At the SevenNet-l3i5 (machine-learned potential) level, HInO$_{2}$ (Pmn2$_{1}$, no. 31) shows a unit cell volume (Z = 2) of 83.27 Å³.
At the MACE-MPA-0 (machine-learned potential) level, Ta$_{2}$Nb$_{3}$C$_{5}$ (C2/m, no. 12) shows a volume of the unit cell of 226.8 Å³ and a number of formula units Z of 2.
At the PET-OMat-S (machine-learned potential) level, CoZnSiO4 (Imma) shows a unit cell volume of 284.2 Å³, a number of atoms in the cell of 28 and a volume per atom of 10.15 Å³.
At the r2SCAN meta-GGA level, ScNb$_{3}$O$_{9}$ (C2/c, no. 15) shows a unit cell volume (52 atoms) of 945.9 Å³.
At the r2SCAN meta-GGA level, Cr2Ni2AgAu3 (Fmmm) shows a volume of the unit cell of 480.2 Å³ and a number of atoms in the cell of 32.
According to SevenNet-0 (machine-learned potential), Li2BiNbO6 (R3) has a unit cell volume (hexagonal axes, 30 atoms) of 347.6 Å³.
According to r2SCAN meta-GGA, BaGa$_{2}$O$_{4}$ (P6$_{3}$22, no. 182) has a unit cell volume (Z = 2) of 223.0 Å³ and a volume per atom of 15.93 Å³.
At the r2SCAN meta-GGA level, Th$_{5}$N$_{6}$F$_{2}$ (R$\bar{3}$m, no. 166) shows a unit cell volume (hexagonal axes) of 638.4 Å³ and a number of formula units Z of 3.
At the r2SCAN meta-GGA level, SrPt$_{4}$P$_{6}$ (P2$_{1}$/c, no. 14) shows a cell volume (Z = 2) of 387.9 Å³ and a volume per atom of 17.63 Å³.
According to r2SCAN meta-GGA, GaSiO$_{2}$ (Amm2, no. 38) has a volume of the unit cell of 2098 Å³ and a number of formula units Z of 32.
According to PBEsol+D3(BJ), BaGeAs2 (I-42d) has a volume of the conventional unit cell of 428.6 Å³ and a number of atoms in the cell of 16.
According to DFT-LDA, CBrN (I4mm) has a unit cell volume (Z = 2) of 142.0 Å³ and a volume per atom of 23.67 Å³.
According to r2SCAN meta-GGA, BeMoO3 (P21/c) has a cell volume V (40 atoms) of 369.6 Å³.
At the PET-OMat-S (machine-learned potential) level, LiZrTa (P6$_{3}$/mmc, no. 194) shows a unit cell volume of 108.3 Å³, a number of formula units Z of 2 and a volume per atom of 18.04 Å³.
At the DFT (PBEsol) level, Be$_{2}$CdSe$_{3}$ (Fdd2, no. 43) shows a unit cell volume of 1929 Å³ and a number of atoms in the cell of 96.
According to DFT (PBEsol), MgInBr$_{3}$ (Pm$\bar{3}$m, no. 221) has a unit cell volume (5 atoms) of 142.5 Å³.